Simulation summary

α-Fe2O3 by r²SCAN -> unit cell volume (hexagonal axes) 309.4 Å³, number of formula units Z 6
trigonal Sr24CrHf5O36 [P-3, trigonal] by r2SCAN0 -> unit-cell volume (Z = 1) 1008 Å³
orthorhombic Ba4PCl5 [Immm, orthorhombic] by r2SCAN+rVV10 -> conventional cell volume (Z = 2) 705.2 Å³
orthorhombic HfNb5Pd4Al6 [Amm2, orthorhombic] by PET-OMAD-S (machine-learned potential) -> unit cell volume (Z = 2) 536.8 Å³
TaWMoAs3 [R3] by HISS+SOC -> unit-cell volume (hexagonal axes, 18 atoms) 289.6 Å³
tetragonal CuMnFeO4 [P4122, tetragonal] by r2SCAN+U -> cell volume 293.2 Å³, number of formula units Z 4, volume per atom 10.47 Å³
BeCl2 [P-3m1] by MACE-MPA-0+D3(BJ) (machine-learned potential) -> volume of the unit cell (Z = 1) 54.80 Å³, volume per atom 18.27 Å³
K2CeCu2S4 [C2/m] by r²SCAN -> conventional cell volume 404.8 Å³, number of formula units Z 2
rhombohedral Ga5NP2As2 [R3m, rhombohedral] by PBE -> cell volume (hexagonal axes) 604.2 Å³, number of formula units Z 3
C6N4 [Pm-3m] by HSE06+D3(BJ) -> cell volume (Z = 2) 127.3 Å³
trigonal SrSiTeO6 [P312, trigonal] by HSE06 -> unit cell volume 115.1 Å³, number of atoms in the cell 9
ZrGeO4 [I-4m2] by RPBE -> volume of the unit cell (12 atoms) 156.5 Å³
monoclinic AlB3SbAs3 [Pm, monoclinic] by r²SCAN -> conventional cell volume (Z = 1) 135.8 Å³, volume per atom 16.98 Å³
tetragonal PtAu2Zn [P4/mmm, tetragonal] by rMS-RPBEl -> conventional cell volume (Z = 1) 62.47 Å³
monoclinic CoF2·2H2O [C2/m, monoclinic] by r2SCAN+rVV10 -> cell volume V (18 atoms) 145.3 Å³
cubic ErPt3 [Pm-3m, cubic] by PBEsol -> volume of the unit cell (Z = 1) 66.28 Å³, volume per atom 16.57 Å³
monoclinic NbSnPb [Cc, monoclinic] by SG4 -> unit cell volume (24 atoms) 544.1 Å³
orthorhombic GeTiO3 [Amm2, orthorhombic] by PBEsol -> unit cell volume 119.9 Å³, number of atoms in the cell 10
cubic Zn2Pb [Fm-3m, cubic] by PET-OMAD-S (machine-learned potential) -> conventional cell volume (Z = 4) 273.4 Å³
tetragonal Ti2PtH2 [I4/mmm, tetragonal] by r²SCAN -> unit cell volume (Z = 2) 103.6 Å³
InTe [R-3m] by r2SCAN+D3(BJ) -> unit cell volume (hexagonal axes) 433.3 Å³, number of formula units Z 6, volume per atom 36.11 Å³
RuNi2Pt2Pd [P4mm] by PET-OMat-S (machine-learned potential) -> cell volume 81.98 Å³, number of formula units Z 1, volume per atom 13.66 Å³
tetragonal HfPbO4 [I-4m2, tetragonal] by SevenNet-0 (machine-learned potential) -> cell volume V (Z = 2) 184.6 Å³
tetragonal BaAl2HfO6 [P4/mmm, tetragonal] by PET-OMat-S (machine-learned potential) -> volume of the conventional unit cell 107.1 Å³, number of atoms in the cell 10
Ca6SiGeO2 [Fm-3m] by MS2 -> volume of the conventional unit cell 837.2 Å³, number of formula units Z 4, volume per atom 20.93 Å³
monoclinic Y2IrCu2 [C2/c, monoclinic] by r²SCAN -> unit-cell volume (20 atoms) 383.2 Å³, volume per atom 19.16 Å³
HfPbSi2O8 [Cmm2] by SevenNet-l3i5 (machine-learned potential) -> volume of the unit cell (Z = 2) 255.4 Å³
monoclinic Rb2HOBr [P21/m, monoclinic] by PET-OMAD-S (machine-learned potential) -> conventional cell volume 255.3 Å³, number of atoms in the cell 10
hexagonal LaCuGe [P-6m2, hexagonal] by rVV10 -> unit cell volume (3 atoms) 67.93 Å³
rhombohedral Lu2RhNi3 [R-3m, rhombohedral] by r²SCAN -> unit cell volume (hexagonal axes, Z = 3) 270.2 Å³
monoclinic Zr2NbTiSi4 [Pm, monoclinic] by PBEsol -> unit cell volume (8 atoms) 128.4 Å³, volume per atom 16.05 Å³
Sc3Zr2N4 [C2/m] by r²SCAN -> volume of the unit cell 235.1 Å³, number of formula units Z 2, volume per atom 13.06 Å³